DFT results

- Ga2AlN2P in Imm2, #44, ε_biax = +0.5% in the (100) plane: HSE06 calculated smallest direct gap 1.117 eV, energy relative to the unstrained cell 0.690 meV/atom, mean in-plane stress, positive in tension 1.692 GPa
- AlBN2 in P-4m2, #115, at 6 GPa: DD-RSH-CAM calculated smallest direct gap 5.327 eV
- YScO3 in Pnma, +1% uniaxial strain along [100]: HSE06 calculated smallest direct gap 6.275 eV, median energy of the optical transitions 10.22 eV
- Y2H2SeS3 in Pm, #6: HSE06+D3(BJ) calculated smallest direct gap 3.111 eV
- Pb2TiO4 in I4/mmm, #139, at 6 GPa: HSE06 calculated smallest direct gap 2.644 eV
- Sn3STe2 in Cm: HSE06 calculated smallest direct gap 0.441 eV
- AgCuGa2Te3S in Cm, #8, (001) biaxial strain, ε∥ = +3%, ε⊥ = 0: HSE06 calculated smallest direct gap 0.388 eV
- Ge4SnO5 in I4, #79: HSE06 calculated smallest direct gap 1.548 eV
- SrGeBr6 in Fm-3m, #225: r²SCAN-L calculated smallest direct gap 0.458 eV
- MgCd2ZnSe4 in Pm, at 2 GPa: GW (G0W0 from r²SCAN) calculated smallest direct gap 2.422 eV
- Mg3Hg2STe4 in R3m, #160: HISS calculated smallest direct gap 1.476 eV, hole mass (harmonic mean over directions) 0.275 m_e
- MgCd4S2Se3 in Imm2, -3% biaxial strain in the (001) plane: TM calculated smallest direct gap 1.114 eV